Computed values

We ran r²SCAN on monoclinic AlAuCdTe3 in Cm (remark: doubtful) and found that its orientationally averaged effective hole mass (harmonic average) is 0.124 m₀.

When tetragonal ordered BeSe0.5Te0.5 in I-42d is calculated with SCAN+rVV10, the orientationally averaged effective hole mass (harmonic average) is 0.413 m₀.

When cubic AlC4CuN4 in P-43m is calculated with r²SCAN (remark: doubtful), the orientationally averaged effective hole mass (harmonic average) is 4.787 m₀.

We ran r²SCAN on Sr3Ge2O7 in I4/mmm (+1.5% uniaxial strain along [110]) and found that its orientationally averaged effective hole mass (harmonic average) is 1.450 m₀, its strain energy is 2.064 meV/atom and its uniaxial stress σ (positive in tension) is 3.855 GPa.

When Zn2AlBiO6 in R3 is calculated with r2SCAN+D4 (remark: doubtful), the orientationally averaged effective hole mass (harmonic average) is 2.317 m₀.

When monoclinic O7Sn8Te in Cm is calculated with mBJ, the orientationally averaged effective hole mass (harmonic average) is 0.844 m₀.

When cubic GePtZr in F-43m is calculated with r2SCAN-L, the orientationally averaged effective hole mass (harmonic average) is 0.375 m₀.

When orthorhombic AsBePSn in I212121 is calculated with r²SCAN, the orientationally averaged effective hole mass (harmonic average) is 0.204 m₀.

We ran GGA-PBEsol on rhombohedral AuCs3K2Sb2 in R-3m (remark: doubtful) and found that its orientationally averaged effective hole mass (harmonic average) is 0.928 m₀.

We ran TM on CdIn2SnO6 in R-3 (remark: doubtful) and found that its orientationally averaged effective hole mass (harmonic average) is 1.712 m₀.

We ran r²SCAN on Sr2NiPdS4 in C2/m (remark: doubtful: the gap is so narrow that the bands may be inverted) and found that its orientationally averaged effective hole mass (harmonic average) is 2.929 m₀.

We ran TASK on tetragonal CaMgP4Pb2 in I-4 (m/n superlattice, m = 1, n = 1) and found that its orientationally averaged effective hole mass (harmonic average) is 0.486 m₀.